Simulation summary

According to HSE06, Co3RhTe8 [C2/m, No. 12] has a theoretical band-gap energy of 0.00 eV.
At the r2SCAN+rVV10 level, Ba5P2O2 [Ima2] shows an average frequency weighted by the Ba partial VDOS of 85 cm-1, an average frequency weighted by the P partial VDOS of 171 cm-1 and an average frequency weighted by the O partial VDOS of 269 cm-1.
At the MACE-MPA-0 (machine-learned potential) level, U2Pt2In [P4/mbm, No. 127] (remark: not the ground state) shows an enthalpy of formation of -0.54 eV atom⁻¹.
According to r²SCAN, Sn4Se3Te [Cmmm, No. 65] (-2.4% (010) biaxial strain) has a theoretical band-gap energy of 0.00 eV.
At the r²SCAN level, Fr3AgF6 [C2/m, No. 12] shows an Ag 4d PDOS per atom integrated over occupied states of 8.9, an occupied Ag 4d band centre relative to the VBM of -3.41 eV, a F 2p PDOS per atom integrated over occupied states of 5.7 and an occupied F 2p band centre relative to the VBM of -2.12 eV.
At the r²SCAN level, PbHfF6 [Cmme, No. 67] shows an enthalpy of formation of -3.54 eV atom⁻¹.
At the r²SCAN level, Sc4S3O3 [C2] shows a polycrystalline transverse sound velocity of 4.026 km/s and a Θ_D (elastic) of 517.9 K.
At the r²SCAN level, Na3Ga(HPO4)(PO4)(OH) [C2/m, No. 12] shows a mean net atomic charge of Na from Bader analysis of 0.89 e, a mean net atomic charge of Ga from Bader analysis of 2.09 e, a mean net atomic charge of H from Bader analysis of 0.63 e, a mean net atomic charge of P from Bader analysis of 3.87 e and a mean net atomic charge of O from Bader analysis of -1.53 e.
According to HSE06, a random substitutional alloy of Hf0.114Zr0.886S2 [P-3m1, No. 164] has a theoretical E_g^SOC of 1.68 eV, a lowest direct bandgap E_g^dir at the computed k-points of 2.41 eV and a theoretical bowing constant of the band gap of 0.09 eV.
At the r2SCAN+rVV10 level, non-crystalline C49N28Si23 (2.348 g/cm3) (remark: a learned potential made the glass) shows a Young modulus of 188.864 GPa, a ⟨CN⟩ of 3.140, an avg. bond length of 1.634 Å, a ΔE_form of -0.053 eV atom⁻¹ and a scalar pressure of -4.439 GPa.
At the r²SCAN level, La2MgRh4As3 [P-4m2, No. 115] shows an unscreened Drude ħω_p of 2.88 eV, a minimum unscreened ħω_p over polarizations of 2.48 eV, a position of the lowest plasmon resonance of 14.58 eV, a solar absorptance α_s (opaque) of 49 %, a fraction of daylight transmitted by a 10-nm-thick film of 27 % and a spectral width of the indefinite-permittivity range of 0.00 eV.
According to r2SCAN + spin-orbit coupling, NbO2 [I4_1/a, No. 88] (remark: The undoped crystal's own electrons and holes change the coefficient by 10 μV/K or more up to 10¹⁹ per cm³ at 600 K and up to 10²⁰ at 900 K, and the second set's often at heavier doping and lower temperature too. Those values, of which some even have their sign reversed, hang on the gap, and on giving electrons and holes the same relaxation time. r2SCAN usually makes a gap too narrow. HSE06 gives these bands a gap of 1.27 eV) has an electrical conductivity per relaxation time σ/τ of the undoped material at 300 K of 0.00036 ×10¹⁸ per Ω m s, an electrical conductivity per relaxation time σ/τ of the undoped material at 600 K of 0.13 ×10¹⁸ per Ω m s and an electrical conductivity per relaxation time σ/τ of the undoped material at 900 K of 1.1 ×10¹⁸ per Ω m s.
At the r2SCAN+rVV10 level, PtGe2(110) grown on Cu3VS4(110) shows a minimum distance across the interface d_min of 2.42 Å and an interface dipole of 0.44 eV.
According to r2SCAN + spin-orbit coupling, Hf4MnPd [P4/mmm, No. 123] has a MCA constant of 6.16 MJ/m³, a magnetocrystalline anisotropy energy of 4.5 meV per magnetic atom, an anisotropy field B_a of 42 T, a κ (magnetic hardness) of 7.63, a theoretical maximum energy product of 26 kJ/m³ and a spin contribution to the magnetization of 0.36 T.
According to r2SCAN+rVV10, Al2TeSe2 [I41md] (at 300 K) has a phonon thermal conductivity (κ_ph) of 3.7 W/(m·K), an isotope-pure lattice thermal conductivity (LTC) of 3.8 W/(m·K), a κ_L at 100 nm grain size of 1.8 W/(m·K), a lattice thermal diffusivity of 2.8 mm²/s, a ρc_v of 1.33 MJ/(m³ K) and a heat-capacity-weighted phonon–phonon linewidth in per cent of frequency of 1.1.
According to r²SCAN, Ta6Nb5W [Immm, No. 71] has a mean atomic volume of 17.8 A^3/atom.